{"formula": "Pd2PtAl6", "sg": "I4/mcm", "xc": "r²SCAN", "volume of the unit cell [Å³]": 574.9, "number of formula units Z": 4}
{"formula": "SrMgGa2Al", "sg": "I-4m2", "xc": "r²SCAN", "volume of the conventional unit cell (Z = 2) [Å³]": 222.1}
{"formula": "Li5Cu3Co2O10", "sg": "R-3m", "xc": "r2SCAN+U", "volume of the conventional unit cell (hexagonal axes, Z = 3) [Å³]": 498.0}
{"formula": "Nb2Se", "sg": "C2/m", "xc": "r²SCAN", "volume of the unit cell [Å³]": 450.5, "number of formula units Z": 8}
{"formula": "CsRbK2ZnP2", "sg": "R3m", "xc": "PBEsol+U", "unit cell volume (hexagonal axes) [Å³]": 763.9, "number of formula units Z": 3}
{"formula": "Ti2TaRu3", "sg": "Cmmm", "xc": "PET-OMat-S (machine-learned potential)", "cell volume (Z = 2) [Å³]": 181.1}
{"formula": "Mg6GaSn5", "sg": "P2/m", "xc": "r²SCAN", "volume of the unit cell [Å³]": 272.2, "number of atoms in the cell": 12}
{"formula": "SeOBr2", "sg": "P21", "xc": "r2SCAN+D4", "unit-cell volume [Å³]": 227.8, "number of atoms in the cell": 8}
{"formula": "LuTiN2", "sg": "R-3m", "xc": "r2SCAN+SOC", "volume of the conventional unit cell (hexagonal axes) [Å³]": 133.7, "number of formula units Z": 3, "volume per atom [Å³]": 11.14}
{"formula": "MgAl2O4", "sg": "R3m", "xc": "r²SCAN", "unit cell volume (hexagonal axes) [Å³]": 394.0, "number of formula units Z": 6, "volume per atom [Å³]": 9.381}
{"formula": "FeB-type HfSi", "xc": "GGA-PBEsol", "cell volume V [Å³]": 133.5, "number of formula units Z": 4}
{"formula": "Hf3S4Se2", "sg": "Cm", "xc": "PET-OMAD-S+D3(BJ) (machine-learned potential)", "volume of the unit cell (18 atoms) [Å³]": 378.6, "volume per atom [Å³]": 21.03}
{"formula": "NbCo2Ga", "sg": "Fm-3m", "xc": "GGA-PBEsol", "unit cell volume (Z = 4) [Å³]": 203.1}
{"formula": "Na3Fe3NiO8", "sg": "R-3m", "xc": "CHGNet 0.3.0 (machine-learned potential)", "conventional cell volume (hexagonal axes, Z = 3) [Å³]": 508.6}
{"formula": "cubic SnTiO3", "sg": "Pm-3m", "xc": "WC", "unit-cell volume (5 atoms) [Å³]": 59.50}
{"formula": "Be2Si2P3Bi", "sg": "C2", "xc": "HSE", "unit cell volume [Å³]": 298.9, "number of formula units Z": 2}
{"formula": "changchengite (IrBiS)", "xc": "r²SCAN", "cell volume [Å³]": 237.2, "number of atoms in the cell": 12, "volume per atom [Å³]": 19.76}
{"formula": "ordered Lu2Sn0.5Ge0.5Te", "sg": "I-4", "xc": "HSE", "unit-cell volume [Å³]": 610.1, "number of atoms in the cell": 16}
{"formula": "HfSi2N4", "sg": "R-3m", "xc": "r²SCAN", "unit cell volume (hexagonal axes) [Å³]": 234.6, "number of formula units Z": 3}
{"formula": "Y2CdSe4", "sg": "P-6m2", "xc": "GGA-PBEsol", "volume of the conventional unit cell (7 atoms) [Å³]": 224.1, "volume per atom [Å³]": 32.02}
{"formula": "K2TiO2S", "sg": "Cmcm", "xc": "r²SCAN", "volume of the unit cell (Z = 4) [Å³]": 456.7, "volume per atom [Å³]": 19.03}
{"formula": "YCuSnS3", "sg": "P21/m", "xc": "r²SCAN", "conventional cell volume (12 atoms) [Å³]": 264.9}
{"formula": "Li4TlBr5", "sg": "I4/m", "xc": "r2SCAN+rVV10", "volume of the conventional unit cell (Z = 2) [Å³]": 486.2}
{"formula": "Hf2TiSe6", "sg": "R-3", "xc": "PBE+D3(BJ)", "unit cell volume (hexagonal axes) [Å³]": 621.6, "number of atoms in the cell": 27}
{"formula": "Hg7Cu", "sg": "Fmmm", "xc": "HSE", "unit-cell volume [Å³]": 739.4, "number of atoms in the cell": 32}
{"formula": "CSi2O6", "sg": "C222", "xc": "r²SCAN", "cell volume V [Å³]": 206.9, "number of atoms in the cell": 18}
{"formula": "KNaIrO4", "sg": "C2/c", "xc": "r2SCAN+rVV10", "unit cell volume [Å³]": 407.7, "number of atoms in the cell": 28}
{"formula": "Co2PtNi2Al5", "sg": "Amm2", "xc": "GGA-PBEsol", "cell volume (20 atoms) [Å³]": 242.7}
{"formula": "Hf2NiGa8", "sg": "P4/mmm", "xc": "GGA-PBE", "volume of the conventional unit cell (11 atoms) [Å³]": 184.1, "volume per atom [Å³]": 16.74}
{"formula": "SrNi2Ge", "sg": "R-3m", "xc": "GGA-PBEsol", "cell volume (hexagonal axes) [Å³]": 224.7, "number of formula units Z": 3, "volume per atom [Å³]": 18.73}
{"formula": "K2PbMnBr6", "sg": "R-3", "xc": "r2SCAN+U+rVV10", "unit-cell volume (hexagonal axes, Z = 3) [Å³]": 990.9}
{"formula": "RbYLuF7", "sg": "Amm2", "xc": "r2SCAN+D3(BJ)", "unit cell volume (20 atoms) [Å³]": 332.7, "volume per atom [Å³]": 16.64}